film of V₂AlC(0001) (P6₃/mmc) on InSe(0001) (P6₃/mmc) / r2SCAN+rVV10 (remark: this method failed a lab check: work of separation) / work of separation (WoS): 2.16 J m-2
film of VTc(110) (Pm-3m) on Si₂N₂O(110) (Cmc2₁) / r2SCAN+rVV10 (remark: this method failed a lab check: work of separation) / work of separation (WoS): 2.63 J m-2
film of Sr₂Ta₂O₇(010) (Cmcm) on BaMg₂Sb₂(0001) (P-3m1) / r2SCAN+rVV10 / work of separation (WoS): 0.94 J m-2 / minimum interfacial distance: 2.03 Å / interfacial dipole energy: -0.94 eV
Fm-3m PbS(100) on F-43m GaN(110) / r2SCAN+rVV10 / work of separation (WoS): 0.84 J m-2 / minimum interfacial distance: 2.28 Å / interfacial dipole energy: -0.75 eV
film of Fe(100) (Im-3m) on CoAsS(010) (Pca2₁) / r2SCAN+rVV10 (remark: this method failed a lab check: work of separation) / work of separation (WoS): 2.36 J m-2
P-4m2 InGaAs2(100) [zincblende (110)] on P42/nmc ZrO2(100) / r2SCAN+rVV10 / work of separation (WoS): 0.66 J m-2 / minimum interfacial distance: 1.81 Å / interfacial dipole energy: 1.24 eV
Pnma Pd3B(001) on Fm-3m Cu(110) / r2SCAN+rVV10 / work of separation (WoS): 3.08 J m-2 / minimum interfacial distance: 2.11 Å / contact potential difference (CPD): 0.472 eV
film of La₂O₃(0001) (P-3m1) on GaP(111)B (F-43m) / r2SCAN+rVV10 / work of separation (WoS): 0.949 J m-2 / minimum interfacial distance: 1.83 Å / interfacial dipole energy: -0.975 eV
TiN(001) on LiAlO2(100) (γ-LiAlO2 structure) / r2SCAN+rVV10 (remark: this method failed a lab check: a work of adhesion's change between two substrates) / interfacial cleavage energy: 0.86 J m-2 / work of adhesion W_ad (at most 2γ_metal): 0.86 J m-2 / wetting angle θ: 121 deg
interface between W(110) and trigonal boria-type B₂O₃(01−11) / r2SCAN+rVV10 (remark: this method failed a lab check: a work of adhesion's change between two substrates) / interfacial cleavage energy: 0.75 J m-2 / work of adhesion W_ad (at most 2γ_metal): 0.75 J m-2 / wetting angle θ: 144 deg
R-3c ScBO3(10-14) on P42/mnm TiO2(100) / r2SCAN+rVV10 / work of separation (WoS): 0.98 J m-2 / minimum interfacial distance: 1.98 Å / interfacial dipole energy: -0.04 eV
film of ErSb(100) (Fm-3m) on Ag₃Sn(001) (Pmmn) / r2SCAN+rVV10 / work of separation (WoS): 1.05 J m-2 / minimum interfacial distance: 2.95 Å / contact potential difference (CPD): -0.29 eV